DFT results

Formula	Space group	Theory	Result
Ga4HgSb4Te	R3m, rhombohedral	r2SCAN+rVV10	ratio of bulk to shear moduli (K/G) 1.82; longitudinal elastic wave velocity (v_l) 3.86 km/s; transverse sound velocity 2.17 km/s; average elastic wave velocity v_m 2.42 km/s; T_Debye 233 K; amorphous limit of the lattice thermal conductivity 0.48 W/(m K)
Ta2MgN3	P63/mcm, hexagonal	r²SCAN	absorption cross section per unit volume of a small sphere in water from 400 to 700 nm 11 μm²/μm³; absorption cross section per unit volume of a small sphere in water from 700 to 1350 nm 1.8 μm²/μm³